First-principles data

compound	space group	system	functional	remark	result
orthorhombic Cu6InGe	Pmm2	-	DFT-r2SCAN	-	per-atom electron population of the occupied Ge(4s) states 1.6; normalized first moment of the occupied Ge 4s projected density of states about EF -9.02 eV; per-atom electron population of the occupied Ge(4p) states 3.4; normalized first moment of the occupied Ge 4p projected density of states about EF -4.17 eV
AgTaF6	P42/mcm	holes	HSE06 + spin-orbit coupling	The holes are so heavy that they may hop rather than move in bands, which the calculation assumes	Seebeck coefficient at 900 K and a carrier concentration of 1e+18 cm⁻³ 850 μV/K; Seebeck coefficient at 900 K and a carrier concentration of 1e+19 cm⁻³ 651 μV/K; Seebeck coefficient at 900 K and a carrier concentration of 1e+20 cm⁻³ 452 μV/K; Seebeck coefficient at 900 K and a carrier concentration of 1e+21 cm⁻³ 253 μV/K
monoclinic Na3WN3	Cc	-	DFT-r2SCAN	-	splitting of the top two valence bands 0.00 eV
orthorhombic La2PtCu3	Imm2	-	DFT-r2SCAN	-	shear modulus 15 GPa; Young modulus 43 GPa